Simulation summary

Q: What does PET-MAD-S 1.6 (machine-learned potential) give for Ag3 F7 Hf1 (space group R3m, #160)?
A: The G$_{Hill}$ is 14.87 GPa, the Young's modulus (Voigt–Reuss–Hill average) is 41.16 GPa, the second-order elastic constant C$_{11}$ is 75.64 GPa, the second-order elastic constant C$_{12}$ is 41.80 GPa, the second-order elastic constant C$_{13}$ is 53.09 GPa and the second-order elastic constant C$_{33}$ is 98.98 GPa.

Q: What does r2SCAN+rVV10 give for I7 La3 Te1 (space group P3m1, #156)?
A: The centroid of the occupied Te 5p PDOS (E$_{VBM}$ = 0) is -0.46 eV, the occupation n_5p per I atom is 5.3 and the centroid of the occupied I 5p PDOS (E$_{VBM}$ = 0) is -1.49 eV.

Task: estimate the DFT (r2SCAN) result for In1 Rh1 Ru2 Sc4 (space group R-3m, #166).
Answer: unscreened Drude plasma energy 4.08 eV, lowest plasmon energy ħω_pl 13.04 eV, plasmonic quality factor −ε$_1$/ε$_2$ at 633 nm 0.16, absorptance averaged over the solar spectrum in the opaque limit 42 %, daylight transmittance of a 10 nm film 37 % and hyperbolic spectral bandwidth Δ(ħω) 0.00 eV

Q: What does r2SCAN+rVV10 give for tetragonal Ga$_2$AsP(100) [zincblende (110)] on top of rhombohedral Bi$_2$Te$_2$Se(0001)?
A: The work of separation is 0.29 J m-2 and the d$_{min}$ (film–substrate) is 3.25 Å.

Q: What does hybrid DFT (HSE06) give for Sc3O3(AsO4) (space group R3m)?
A: The calculated bandgap is 6.2 eV.

Q: What does HSE06 + spin-orbit coupling give for holes in CaGeO3 wollastonite (space group P-1) (remark: The holes are so heavy that they may hop rather than move in bands, which the calculation assumes)?
A: The thermoelectric power (TEP) at 600 K with doping of 1e+18 per cubic centimetre is 787 μV/K, the thermoelectric power (TEP) at 600 K with doping of 1e+19 per cubic centimetre is 588 μV/K, the thermoelectric power (TEP) at 600 K with doping of 1e+20 per cubic centimetre is 390 μV/K and the thermoelectric power (TEP) at 600 K with doping of 1e+21 per cubic centimetre is 193 μV/K.

Task: estimate the SevenNet-0 (machine-learned potential) result for Ir1 Nb2 Zn1 (space group P4/mmm, #123) (remark: doubtful: it relaxed to a cell whose proportions differ from the given one's by over 8%).
Answer: lowest optical-branch frequency at the BZ center (negative for an imaginary mode) -134.2 1/cm

Task: estimate the DFT (LDA) result for C2 Si1 Ti1 (space group P6$_3$mc, #186) (on the lattice of HfSiC2) (remark: doubtful).
Answer: hole effective mass m$_h$* harmonically averaged over directions 1.696 m0

Task: estimate the DFT (r2SCAN) result for Al6 Cd4 O12 Te1 (space group I-43m, #217).
Answer: valence band edge slope dE_v/dT at 300 K with fixed lattice parameters 0.73 meV/K, zero-point renormalization of the valence band maximum at fixed lattice parameters 346 meV and fixed-lattice ΔE$_{VBM}$(300 K) 488 meV

Task: estimate the r2SCAN+U result for Ni1 O9 P2 V1 Zn1 (space group Pnma, #62).
Answer: average partial charge on zinc by Bader partitioning 1.47 e, average partial charge on nickel by Bader partitioning 1.43 e, average partial charge on vanadium by Bader partitioning 2.24 e, average partial charge on phosphorus by Bader partitioning 3.88 e and average partial charge on oxygen by Bader partitioning -1.43 e

Q: What does hybrid DFT (HSE06) give for C$_{11}$H$_{10}$Br$_2$O$_2$ (space group P-1, #2)?
A: The calculated direct band gap is 4.93 eV and the calculated fundamental gap including spin–orbit effects is 4.93 eV.

Q: What does phonons alone in r2SCAN, at 300 K give for Nb5Si3 (space group I4/mcm)?
A: The conduction-electron mean free path at 300 K calculated with r2SCAN plus any correction for spin-orbit interaction is 4.1 nm and the intrinsic (phonon-limited) resistivity ρ$_e$-ph at T = 300 K (r²SCAN plus SOC correction, if any) is 53.23 μΩ-cm.

Task: estimate the DFT-PBEsol result for Ba2 Bi1 H1 (space group P4/nmm, #129).
Answer: second-order elastic constant C$_{13}$ 12.51 GPa, second-order elastic constant C$_{33}$ 76.55 GPa, second-order elastic constant C$_{44}$ 14.83 GPa, VRH Poisson's ratio 0.230, longitudinal sound velocity v$_l$ (polycrystalline) 3.030 km/s and polycrystalline transverse sound velocity 1.795 km/s

Q: What does r2SCAN+U give for Cr2 La1 O8 Y1 (space group I-4m2, #119)?
A: The density of states effective mass for electrons is 5.3 m0, the electron effective density of states (Nc) at 300 K is 3.1e+20 cm⁻³, the energy distance to the next-lowest conduction band with the same spin orientation is 0.03 eV, the energy separation to the opposite-spin conduction band minimum is 0.74 eV, the hole mass is 5.9 m0 and the hole DOS effective mass is 11 m0.

Task: estimate the DFT (r2SCAN) result for Mg6PtCu2 (space group Immm).
Answer: calculated fundamental gap including spin–orbit effects 0.00 eV

Task: estimate the HSE06 + spin-orbit coupling result for valence-band holes in O5 Ta2 (space group C2, #5).
Answer: thermoelectric power (TEP) at 600 K with doping of 1e+18 per cubic centimetre 703 μV/K, thermoelectric power (TEP) at 600 K with doping of 1e+19 per cubic centimetre 506 μV/K, thermoelectric power (TEP) at 600 K with doping of 1e+20 per cubic centimetre 314 μV/K and thermoelectric power (TEP) at 600 K with doping of 1e+21 per cubic centimetre 156 μV/K